Task: estimate the r2SCAN+SOC result for Ag2HgSnSeS3 [Cm].
Answer: valence-band spin-splitting energy 7 meV, k-linear spin-splitting coefficient of the valence band 0.45 eV Å, spin-orbit-induced spin splitting in the conduction band 4 meV and conduction band spin splitting parameter αc 0.52 eV Å

Q: What does r2SCAN+SOC give for AlSrIO₆ [P-31c]?
A: The valence-band spin-splitting energy is 0.00 meV, the k-linear spin-splitting coefficient of the valence band is 0.00 eV Å, the spin-orbit-induced spin splitting in the conduction band is 0.00 meV and the conduction band spin splitting parameter αc is 0.00 eV Å.

Task: estimate the r2SCAN+SOC result for potassium Kurrol's salt (KPO3) [P21/c].
Answer: valence-band spin-splitting energy 0.00 meV, k-linear spin-splitting coefficient of the valence band 0.00 eV Å, spin-orbit-induced spin splitting in the conduction band 0.00 meV and conduction band spin splitting parameter αc 0.00 eV Å

Task: estimate the r2SCAN+SOC result for Ga₃RbP₆O₂₀ [C222₁].
Answer: valence-band spin-splitting energy 3 meV and spin-orbit-induced spin splitting in the conduction band 0.00 meV

Task: estimate the r2SCAN+SOC result for TlSeS₂ [P1].
Answer: valence-band spin-splitting energy 11 meV, k-linear spin-splitting coefficient of the valence band 0.14 eV Å, spin-orbit-induced spin splitting in the conduction band 26 meV and conduction band spin splitting parameter αc 0.33 eV Å

Task: estimate the r2SCAN+SOC result for Cs₃Ca₂PbF₉ (cesium calcium lead fluoride) [P-3m1].
Answer: valence-band spin-splitting energy 0.00 meV, k-linear spin-splitting coefficient of the valence band 0.00 eV Å, conduction-band spin-orbit splitting ΔSO 1.20 eV, spin-orbit-induced spin splitting in the conduction band 0.00 meV and conduction band spin splitting parameter αc 0.00 eV Å

Q: What does r2SCAN+SOC give for Ca₂TiSn₂O₈ (calcium titanium tin oxide) [C2/m]?
A: The valence-band spin-splitting energy is 0.00 meV, the k-linear spin-splitting coefficient of the valence band is 0.00 eV Å, the spin-orbit-induced spin splitting in the conduction band is 0.00 meV and the conduction band spin splitting parameter αc is 0.00 eV Å.

Task: estimate the r2SCAN+SOC result for NaLuMo2O8 [I-4].
Answer: valence-band spin-splitting energy 0.00 meV and spin-orbit-induced spin splitting in the conduction band 0.00 meV

Task: estimate the r2SCAN+SOC result for C18H16N2S4 [P21/c].
Answer: valence-band spin-splitting energy 0.00 meV, k-linear spin-splitting coefficient of the valence band 0.00 eV Å, spin-orbit-induced spin splitting in the conduction band 0.00 meV and conduction band spin splitting parameter αc 0.00 eV Å

Task: estimate the r2SCAN+SOC result for HgO (mercury oxide) [P3₂21].
Answer: valence-band spin-splitting energy 67 meV and spin-orbit-induced spin splitting in the conduction band 20 meV

Q: What does r2SCAN+SOC give for TlPb₂LaS₄ (thallium lead lanthanum sulfide) [P2/m]?
A: The valence-band spin-splitting energy is 0.00 meV, the k-linear spin-splitting coefficient of the valence band is 0.00 eV Å, the spin-orbit-induced spin splitting in the conduction band is 0.00 meV and the conduction band spin splitting parameter αc is 0.00 eV Å.

Q: What does r2SCAN+SOC give for Ba₂BiPaS₆ (barium bismuth protactinium sulfide) [C2/m]?
A: The valence-band spin-splitting energy is 0.00 meV, the k-linear spin-splitting coefficient of the valence band is 0.00 eV Å, the spin-orbit-induced spin splitting in the conduction band is 0.00 meV and the conduction band spin splitting parameter αc is 0.00 eV Å.

Q: What does r2SCAN+SOC give for SrBi₂Mo₄O₁₆ (strontium bismuth molybdenum oxide) [C2/c]?
A: The valence-band spin-splitting energy is 0.00 meV, the k-linear spin-splitting coefficient of the valence band is 0.00 eV Å, the spin-orbit-induced spin splitting in the conduction band is 0.00 meV and the conduction band spin splitting parameter αc is 0.00 eV Å.

Task: estimate the r2SCAN+SOC result for ordered Cs₁.₅K₀.₅NaAs [P3m1].
Answer: valence-band spin-splitting energy 55 meV and spin-orbit-induced spin splitting in the conduction band 0.00 meV

Task: estimate the r2SCAN+SOC result for C₅H₇N₃OS [P-1].
Answer: valence-band spin-splitting energy 0.00 meV, k-linear spin-splitting coefficient of the valence band 0.00 eV Å, spin-orbit-induced spin splitting in the conduction band 0.00 meV and conduction band spin splitting parameter αc 0.00 eV Å

Task: estimate the r2SCAN+SOC result for LiTlSn₂Br₆ (lithium thallium tin bromide) [R3].
Answer: valence-band spin-splitting energy 0.00 meV, k-linear spin-splitting coefficient of the valence band 0.12 eV Å, spin-orbit-induced spin splitting in the conduction band 220 meV and conduction band spin splitting parameter αc 0.90 eV Å

Q: What does r2SCAN+SOC give for SrPdBr4 [I-4m2]?
A: The valence-band spin-splitting energy is 5 meV, the k-linear spin-splitting coefficient of the valence band is 0.06 eV Å and the spin-orbit-induced spin splitting in the conduction band is 1 meV.

Task: estimate the r2SCAN+SOC result for CaAgF₅ (calcium silver fluoride) [P-1].
Answer: valence-band spin-splitting energy 0.00 meV, k-linear spin-splitting coefficient of the valence band 0.00 eV Å, spin-orbit-induced spin splitting in the conduction band 0.00 meV and conduction band spin splitting parameter αc 0.00 eV Å

Task: estimate the r2SCAN+SOC result for Sn(SO4)2 [P21/c].
Answer: valence-band spin-splitting energy 0.00 meV, k-linear spin-splitting coefficient of the valence band 0.00 eV Å, spin-orbit-induced spin splitting in the conduction band 0.00 meV and conduction band spin splitting parameter αc 0.00 eV Å

Task: estimate the r2SCAN+SOC result for Cs2Rb3InBr6 [C2/m].
Answer: valence-band spin-splitting energy 0.00 meV, k-linear spin-splitting coefficient of the valence band 0.00 eV Å, spin-orbit-induced spin splitting in the conduction band 0.00 meV and conduction band spin splitting parameter αc 0.00 eV Å

Task: estimate the r2SCAN+SOC result for ZrNH₃F₄ [P-1].
Answer: valence-band spin-splitting energy 0.00 meV, k-linear spin-splitting coefficient of the valence band 0.00 eV Å, spin-orbit-induced spin splitting in the conduction band 0.00 meV and conduction band spin splitting parameter αc 0.00 eV Å

Q: What does r2SCAN+SOC give for LaAuO₂ (lanthanum gold oxide) [Immm]?
A: The valence-band spin-splitting energy is 0.00 meV, the k-linear spin-splitting coefficient of the valence band is 0.00 eV Å, the spin-orbit-induced spin splitting in the conduction band is 0.00 meV and the conduction band spin splitting parameter αc is 0.00 eV Å.

Q: What does r2SCAN+SOC give for MoSe₂ (molybdenum selenide) [P-6m2]?
A: The valence-band spin-splitting energy is 0.00 meV and the spin-orbit-induced spin splitting in the conduction band is 26 meV.

Q: What does r2SCAN+SOC give for Ra₂AgScO₄ (radium silver scandium oxide) [P4/mmm]?
A: The valence-band spin-splitting energy is 0.00 meV, the k-linear spin-splitting coefficient of the valence band is 0.00 eV Å, the spin-orbit-induced spin splitting in the conduction band is 0.00 meV and the conduction band spin splitting parameter αc is 0.00 eV Å.